First-principles data

formula	symmetry	system	method	remark	result	experiment
CaAsO3	P1, triclinic	-	r2SCAN shifted to the HSE06 gap	-	long-wavelength refractive index 1.84; optical dielectric constant 3.38; RI at 589 nm 1.88; zero-frequency electronic birefringence Δn(0) 0.131; birefringence value (Δn) at λ = 589 nm 0.153; Abbe number (νd) 28	-
Co8MgY3	R3m, rhombohedral	-	r²SCAN	-	formation enthalpy -0.08 eV per atom	-
dolomite CaMgC2O6	R-3, rhombohedral	Li_{Ca} defect, in the growth that favours it most	r2SCAN with HSE06 band edges	further charges may be stable	energy of defect formation with the Fermi level at the gap centre -0.36 eV	-
MnFe4Ga	P-1	(010) surface	r²SCAN	-	E_vac − EF 4.08 eV	-
AcAgSe2O6	R-3, rhombohedral	-	r²SCAN	-	first-neighbor distance r(Se–O) 1.70 angstrom; first-neighbor distance r(Ac–O) 2.54 angstrom; first-neighbor distance r(Ag–O) 2.55 angstrom	-
K2CaTe2	I41/acd	-	r2SCAN+rVV10	-	computed electronic band gap 2.77 eV	-
RhIr6Mo	P-6m2, hexagonal	N_{i}× defect, 24-atom cell	HSE06	-	density of states N(E) averaged over approximately EF ± 0.4 eV 0.698 states/eV per atom	-
DyCd2	P6/mmm	-	r²SCAN	-	maximum phonon energy 20 meV	-
Al2Mo3Ta3C4	P-3m1, trigonal	-	PBEsol	-	bulk modulus K 235 GPa	-
Sb2TeSe2	R3m	Sb 3d5/2 core level	HSE06	-	binding energy below the valence band edge 526.09 eV	-
RbTlS2O8	R32, rhombohedral	electrons	r2SCAN with spin–orbit coupling	-	Seebeck coefficient at 600 K and a carrier concentration of 1e+18 cm⁻³ -647 uV/K; Seebeck coefficient at 600 K and a carrier concentration of 1e+19 cm⁻³ -449 uV/K; Seebeck coefficient at 600 K and a carrier concentration of 1e+20 cm⁻³ -254 uV/K; Seebeck coefficient at 600 K and a carrier concentration of 1e+21 cm⁻³ -78 uV/K	-
hafnon (HfSiO4)	-	+0.5% uniaxial strain along [001]	HSE06+BSE	-	EB of the lowest-lying direct exciton 1.022 eV; excitation energy of the lowest-lying bright excitonic state 6.595 eV; index of refraction n at a wavelength of 589 nm accounting for electron-hole attraction 2.013	-
SnMn2O4	Pbam, orthorhombic	-	HSE06	-	size of the largest magnetic moment inside any manganese atomic sphere 4.20 μ_B	-
NaTl5Cl6	C2/m	-	r2SCAN+rVV10	-	first-neighbor distance r(Na–Cl) 2.79 angstrom; first-neighbor distance r(Tl–Cl) 3.07 angstrom	-
NbTa2C2Si	I4mm, tetragonal	-	PBEsol	-	bulk modulus K 213 GPa	-
Zn5NiHf	P4/mmm, tetragonal	-	r²SCAN	-	principal EFG component Vzz at the Hf site -9.21 ×10²¹ V/m²; EFG asymmetry parameter η at the Hf site 0.00; magnitude of CQ(Hf) 750 MHz; position of the highest-frequency peak in the hafnium NQR spectrum 161 MHz; principal EFG component Vzz at the Ni site -0.35 ×10²¹ V/m²; EFG asymmetry parameter η at the Ni site 0.00	-
FePSe	P21/c	electrons	HSE06 with spin–orbit coupling	-	peak τ-scaled power factor σS²/τ at 300 K 7.2 ×10¹⁰ W/(m K² s); peak τ-scaled power factor σS²/τ at 600 K 23 ×10¹⁰ W/(m K² s); peak τ-scaled power factor σS²/τ at 900 K 38 ×10¹⁰ W/(m K² s)	-
AlCdAsSe	R3m, rhombohedral	In_{Cd} defect	HSE06	-	transition level ε(+1/0) measured from the VBM 1.99 eV; transition level ε(+1/0) measured down from the CBM 0.02 eV	-
Ta3Ga2	P4/mbm	(211) surface, ending in half a plane of Ta over Ta and 2 Ga	r²SCAN	-	average surface stress (fxx + fyy)/2 (positive in tension) 2.7 N/m	-
a-Ge32As12Te28Se28 (at.%)	-	-	r2SCAN+rVV10	a learned potential made the glass	harmonic heat capacity at 100 K 0.200 kJ/(kg K); harmonic heat capacity at 150 K 0.234 kJ/(kg K); harmonic heat capacity at 200 K 0.251 kJ/(kg K); harmonic heat capacity at 250 K 0.260 kJ/(kg K); harmonic heat capacity at 300 K 0.265 kJ/(kg K); harmonic heat capacity at 400 K 0.270 kJ/(kg K)	-
CrSrLi3N3	R-3, rhombohedral	-	r²SCAN	-	electron effective mass in the ab plane 4.8 m0; effective electron mass in the c direction 9.5 m0	-
zircon-type PaSiO4	-	-	r²SCAN	-	E_above_hull 13 meV/atom; atomisation energy per atom 7.15 eV per atom; volumetric mass density 6.84 g cm⁻³; E_form (SOC) -3.412 eV per atom	-
TaNi2Zn	P4/mmm	-	r²SCAN	metallic, and in good metals electrons carry most of the heat	Pugh ratio (K/G) 2.58; longitudinal acoustic velocity 4.99 km s⁻¹; shear wave velocity 2.52 km s⁻¹; average sound speed v_avg 2.83 km s⁻¹; Debye temperature TD 360 K; minimum lattice thermal conductivity 1.0 W m⁻¹ K⁻¹	-
MgCaLi2Br5Cl	P1, triclinic	-	PBEsol	-	atomic volume 24.6 A^3/atom	-
Zn8Ru	I4/mmm, tetragonal	-	r²SCAN	metallic, and in good metals electrons carry most of the heat	Pugh ratio (K/G) 3.04; longitudinal acoustic velocity 4.49 km s⁻¹; shear wave velocity 2.15 km s⁻¹; average sound speed v_avg 2.42 km s⁻¹; Debye temperature TD 300 K; minimum lattice thermal conductivity 0.85 W m⁻¹ K⁻¹	-
Nb2HfCN2	Immm, orthorhombic	on the lattice of HfZr2CN2	r²SCAN	-	computed electronic band gap 0.00 eV	-
SiO2	P6_322, hexagonal	Pd_{Si} defect, 1 in 12	vdW-DF-cx	-	total magnetization of the cell 2 μ_B; largest on-site spin moment 0.970 μ_B	-
Sc6AsP2Se3	C2/m, monoclinic	-	r²SCAN	-	atomic volume 19.9 A^3/atom	-
C14H14Zr	Cc	-	HSE06	-	computed electronic band gap 4.31 eV	-
cubic CuBr(110)/cubic Ge(110) heterostructure, fit 2	-	-	r2SCAN+rVV10 with HSE06 band edges	this method missed its lab check	valence band lineup (film measured from the substrate) -0.87 eV; conduction band lineup (film measured from the substrate) 0.65 eV	the interface of Ge with CuBr: valence band offset = 0.7 eV (in size, photoemission), conduction band offset = 1.6 eV (CuBr's edge is the higher, photoemission)
Sn2CrF6	P-1, triclinic	-	r2SCAN with spin–orbit coupling	-	anisotropy constant K 0.44 MJ/m³; MCA energy 0.38 meV per magnetic atom	-
Ni3SiP	Pmc2_1, orthorhombic	-	r²SCAN	-	ωp 4.18 eV; root-mean-square Fermi velocity 4.67 ×10⁵ m/s; bulk resistivity × electron mean free path 14.4 ×10⁻¹⁶ Ω m²; lowest plasma frequency ωp 2.90 eV; max. plasma freq. 5.06 eV; resistivity–mean free path product along the best axis 10.5 ×10⁻¹⁶ Ω m²	-